When tetragonal Ti$_2$ZrNi$_4$Sb$_4$ in I-42m, No. 121 is calculated with r2SCAN, the volume of the conventional unit cell is 416.0 Å³ and the number of atoms in the cell is 22.

When CaPdGeSi2 in I4mm is calculated with PET-OMat-S (machine-learned potential), the cell volume V (10 atoms) is 187.7 Å³ and the volume per atom is 18.77 Å³.

When Au2ZnSiTe4 in I-4 is calculated with r2SCAN, the unit cell volume is 467.2 Å³ and the number of atoms in the cell is 16.

When rhombohedral yttrium molybdate in R-3c, No. 167 is calculated with r2SCAN, the volume of the conventional unit cell (hexagonal axes) is 2218 Å³ and the number of formula units Z is 6.

When trigonal KNaZn$_2$Sb$_2$ in P-3m1, No. 164 is calculated with r2SCAN, the conventional cell volume (6 atoms) is 170.6 Å³.

We ran r2SCAN on orthorhombic TiAuZnGa in Pmmm, No. 47 and found that its unit-cell volume is 62.51 Å³ and its number of atoms in the cell is 4.

When orthorhombic MgZnSeS in Pna2$_1$, No. 33 is calculated with r2SCAN, the unit cell volume is 364.2 Å³ and the number of atoms in the cell is 16.

We ran PET-OMAD-S (machine-learned potential) on orthorhombic CdHg$_4$SeTe$_4$ in Imm2, No. 44 and found that its unit cell volume is 667.2 Å³, its number of formula units Z is 2 and its volume per atom is 33.36 Å³.

When triclinic KTiCl$_3$ in P1, No. 1 is calculated with r²SCAN+U+rVV10, the unit cell volume is 776.1 Å³ and the number of formula units Z is 6.

When BaV2O5(SeO3) in Pnma is calculated with PBE, the unit cell volume (Z = 4) is 717.1 Å³.

We ran r2SCAN on SrIrCu in Imma and found that its cell volume is 223.4 Å³ and its number of atoms in the cell is 12.

We ran LDA on zinc-blende aluminium phosphide and found that its unit cell volume (Z = 4) is 159.8 Å³.